Computed values

r2SCAN+rVV10 predicts that gallium telluride (Ga2Te3) (space group P2_1/c) has a mean energy of the filled tellurium 5p states measured from the valence band edge of -2.54 eV.
r2SCAN+rVV10 gives zinc indium chloride (ZnIn2Cl4) (space group P2_1/m) a mean energy of the filled chlorine 3p states measured from the valence band edge of -2.71 eV.
r2SCAN+rVV10 predicts that rubidium thallium bromide (Rb2TlBr5) (space group I4mm) has a mean energy of the filled bromine 4p states measured from the valence band edge of -1.45 eV.
r2SCAN+rVV10 gives thallium platinum sulfide (TlPt2S3) (space group R-3m) a mean energy of the filled sulfur 3p states measured from the valence band edge of -3.51 eV.
r2SCAN+rVV10 gives InAsSe (space group Pnma) a mean energy of the filled arsenic 4p states measured from the valence band edge of -2.59 eV, a Se 4p orbital occupancy per atom of 4.5 and a mean energy of the filled selenium 4p states measured from the valence band edge of -2.70 eV.
r2SCAN+rVV10 predicts that potassium copper zirconium chloride (KCuZrCl6) (space group P-31c) has a mean energy of the filled chlorine 3p states measured from the valence band edge of -4.18 eV.
r²SCAN gives Li3GdAs2 (space group P-3m1) a mean energy of the filled arsenic 4p states measured from the valence band edge of -2.26 eV.
r2SCAN+U+rVV10 predicts that thallium iron chloride (Tl3FeCl5) (space group I422) has a mean energy of the filled chlorine 3p states measured from the valence band edge of -2.42 eV.